Computed values

| compound | symmetry | functional | result |
|---|---|---|---|
| Bi2ZrSnS6 | P21/m | r²SCAN+rVV10 | unit cell volume 2021 Å³; number of atoms in the cell 80 |
| TbNi2Al5 | Immm, #71 | r2SCAN | unit cell volume (16 atoms) 258.2 Å³ |
| KNiP3O9 | R3 | r²SCAN+U | unit cell volume (hexagonal axes, Z = 3) 616.6 Å³ |
| Hf3NbSe7Te | P3m1, #156 | rev-vdW-DF2 | unit cell volume 295.6 Å³; number of formula units Z 1 |